First-principles data

When a substitutionally disordered alloy of CuIn0.9Sc0.1O2 (R-3m, no. 166) is calculated with r2SCAN, the ΔH_mix is 5.2 meV atom⁻¹, the interaction parameter Ω is 0.233 eV per shared site, the crystallographic density D_x is 6.21 g/cm^3 and the relative volume of mixing ΔV_mix/V_Vegard is 0.1 %.

We ran r2SCAN on a substitutionally disordered alloy of BaSrO (36.9% Ba) (Fm-3m, no. 225) and found that its ΔH_mix is 25.0 meV atom⁻¹, its interaction parameter Ω is 0.214 eV per shared site, its crystallographic density D_x is 5.42 g/cm^3 and its relative volume of mixing ΔV_mix/V_Vegard is 0.3 %.

When a substitutionally disordered alloy of Ni0.733Co0.267Al (Pm-3m, no. 221) is calculated with r2SCAN, the ΔH_mix is 10.8 meV atom⁻¹, the interaction parameter Ω is 0.111 eV per shared site, the net magnetic spin moment μ_spin is 0.00 μB per atom, the crystallographic density D_x is 6.08 g/cm^3 and the relative volume of mixing ΔV_mix/V_Vegard is 0.7 %.

We ran r2SCAN on a substitutionally disordered alloy of (Al0.9375Dy0.0625)2O3 (R-3c, no. 167) and found that its ΔH_mix is 48.7 meV atom⁻¹, its interaction parameter Ω is 2.076 eV per shared site, its crystallographic density D_x is 4.48 g/cm^3 and its relative volume of mixing ΔV_mix/V_Vegard is 0.0 %.

We ran r2SCAN+rVV10 on a random alloy of ZrS1.487O0.513 (P-3m1) and found that its ΔH_mix is 22.7 meV atom⁻¹, its interaction parameter Ω is 0.179 eV per shared site, its crystallographic density D_x is 3.77 g/cm^3 and its relative volume of mixing ΔV_mix/V_Vegard is 6.3 %.

When a substitutionally disordered alloy of Ge0.625V0.375S (Pnma, no. 62) is calculated with r2SCAN+rVV10, the ΔH_mix is 111.8 meV atom⁻¹, the interaction parameter Ω is 0.954 eV per shared site, the crystallographic density D_x is 4.33 g/cm^3 and the relative volume of mixing ΔV_mix/V_Vegard is -2.5 %.

We ran r2SCAN on a substitutionally disordered alloy of Lu0.5Bi0.5VO4 (I41/amd, no. 141) and found that its ΔH_mix is 7.9 meV atom⁻¹, its interaction parameter Ω is 0.188 eV per shared site, its crystallographic density D_x is 6.28 g/cm^3 and its relative volume of mixing ΔV_mix/V_Vegard is 0.0 %.

When a substitutionally disordered alloy of Sc2GeSiO7 (C2/m, no. 12) is calculated with r2SCAN, the ΔH_mix is 4.4 meV atom⁻¹, the interaction parameter Ω is 0.096 eV per shared site, the crystallographic density D_x is 3.82 g/cm^3 and the relative volume of mixing ΔV_mix/V_Vegard is -0.1 %.

When a substitutionally disordered alloy of Cd0.625Zn0.375GeAs2 (I-42d, no. 122) is calculated with r2SCAN+rVV10, the ΔH_mix is 7.6 meV atom⁻¹, the interaction parameter Ω is 0.130 eV per shared site, the crystallographic density D_x is 5.51 g/cm^3 and the relative volume of mixing ΔV_mix/V_Vegard is 0.0 %.

We ran r2SCAN on a random alloy of Zr0.5Hf0.5VSi (P4/nmm) and found that its ΔH_mix is 1.0 meV atom⁻¹, its interaction parameter Ω is 0.013 eV per shared site, its net magnetic spin moment μ_spin is 0.00 μB per atom, its crystallographic density D_x is 7.37 g/cm^3 and its relative volume of mixing ΔV_mix/V_Vegard is 0.0 %.

We ran r2SCAN on a substitutionally disordered alloy of Li0.5Ag0.5TaO3 (R3c, no. 161) and found that its ΔH_mix is 26.3 meV atom⁻¹, its interaction parameter Ω is 0.526 eV per shared site, its crystallographic density D_x is 8.23 g/cm^3 and its relative volume of mixing ΔV_mix/V_Vegard is 2.3 %.